HISS run on Co2NiIrAl4 (Pmm2, no. 25) (remark: another spin order may be lower) finished: magnetic moment = 2.18 μB/formula unit